Calculated properties

Ta3VCr7Al in P3m1 | r2SCAN | net moment: 0.00 μB per atom
C6H6N2O2Te in P-1, under biaxial strain of -1% in the (001) plane | r²SCAN+D3(BJ) | longest distance from O to its first shell of neighbours: 1.249 Å
Hf4SnPN2 in P-6m2 | r2SCAN | volume: 15.6 Å³ per atom
EuNi5As3 in Cmcm, (001) surface plane, outermost layer EuAs, subsurface Ni | r2SCAN | work function: 3.08 eV
Li2B4O7 in I41cd, at T = 300 K | r2SCAN | lattice thermal conductivity within one 100 nm grain (a): 2.5 W/(m K) | lattice thermal conductivity within one 100 nm grain (b): 2.5 W/(m K) | lattice thermal conductivity within one 100 nm grain (c): 1.9 W/(m K)
CaFe2O4-type CaCo2O4 | r²SCAN+U | mean longitudinal polar phonon: 69 meV
Gd3Zn11 in Immm, (011) surface plane, outermost layer half a layer of Zn, subsurface Zn and Zn | r2SCAN | outer atoms move out from slab middle (Zn): -0.34 Å
RbCN3O6 in P21/c | r²SCAN shifted to the HSE06 gap | refractive index at 589 nm (nearly perpendicular to the ab plane): 1.78 | refractive index at 589 nm (along b): 1.83 | refractive index at 589 nm (at 8° from a): 2.01
Cd5GeBr12 in C2/m | r²SCAN+rVV10 shifted to the HSE06 gap | refractive index at long wavelengths: 2.08 | electronic permittivity: 4.32 | refractive index at 589 nm: 2.15 | birefringence at long wavelengths: 0.043 | birefringence at 589 nm: 0.048 | Abbe number: 20
ordered GeSe0.5S0.5 in R3m | r²SCAN with spin–orbit coupling (remark: The undoped crystal's own electrons and holes change the coefficient by 10 μV/K or more up to 10¹⁹ per cm³ at 600 K and up to 10²⁰ at 900 K, and the second set's often at heavier doping and lower temperature too. Those values, of which some even have their sign reversed, hang on the gap, and on giving electrons and holes the same relaxation time. r2SCAN usually makes a gap too narrow. HSE06 gives these bands a gap of 0.64 eV) | undoped Seebeck coefficient (600 K): -92 μV/K | undoped Seebeck coefficient (900 K): -76 μV/K
Cu2Mg3(PO4)3 in C2/c | HSE06 | electronic permittivity: 2.89 | refractive index: 1.70 | birefringence: 0.066 | reflectance below the gap: 0.067 | electronic polarisability: 20.0 Å³ per formula unit
Ti3VGa2N2 in P3m1 | PBEsol+DMFT at 600 K | magnetic ions' share of the states at the poorer edge of the gap by DMFT, taken as 0 if there is no gap or a wide band sets it: 0.00 %